Computed values

We ran r2SCAN on α-NbPt<sub>3</sub> and found that its modulus of rigidity is 90.4 GPa, its modulus of elasticity is 244 GPa, its Poisson's ratio (μ) is 0.35, its D<sub>calc</sub> is 18 g/cm³, its bulk modulus B is 271 GPa and its universal anisotropy factor A<sub>U</sub> is 0.87.
We ran r²SCAN+U on K<sub>2</sub>BaUF<sub>8</sub> (#119) and found that its formation enthalpy is -3.79 eV atom⁻¹.
We ran r2SCAN on Nb<sub>6</sub>CoAl (#200) and found that its net magnetization is 0.13 μB/atom.
We ran r2SCAN on La<sub>2</sub>Pd<sub>6</sub>Ge (#12) and found that its density of states at the Fermi level is 0.55 per eV per atom.